Simulation summary

Compound & Symmetry & Case & Theory & Result \\
\hline
Mn6O7F5 & Cm & - & r²SCAN+U and HSE06 & maximum polar-mode LO frequency ω_LO 832 cm⁻¹ \\
KTaMoO6 & P3 & - & HSE & theoretical VBM–CBM gap 4.66 eV \\
Ba2Mg2Sb3 & C2/m & - & HSE06 with spin–orbit coupling & undoped Seebeck coefficient along the best-conducting direction at 600 K 75 μV K⁻¹; undoped Seebeck coefficient along the best-conducting direction at 900 K 73 μV K⁻¹; intrinsic S at T = 600 K along the principal axis with the second-largest σ -88 μV K⁻¹; undoped Seebeck coefficient along the third-best conducting direction at 600 K -57 μV K⁻¹; undoped Seebeck coefficient along the third-best conducting direction at 900 K -24 μV K⁻¹ \\
Li2Cu3Al & P63/mmc & - & r²SCAN, from the optical spectrum & free-carrier plasma frequency ω_p 4.96 eV \\
HgGeTe & Imm2 & (100) surface & r²SCAN+rVV10 & specific surface energy 0.26 J m⁻² \\
La2Pt5Cu5 & Pmmm & - & r²SCAN & shear elastic modulus 65.6 GPa; tensile modulus 173 GPa; Poisson ratio 0.32; ρ 12.8 g/cm³; bulk modulus 158 GPa; universal elastic anisotropy index 0.10 \\
LaP5O14 & P21/c & temp. 300 K & r²SCAN & wavenumber below which vibrational modes carry 90% of the heat current 471 cm⁻¹ \\
La3Ag2In2 & C2/m & - & r²SCAN & formation energy -0.47 eV per atom \\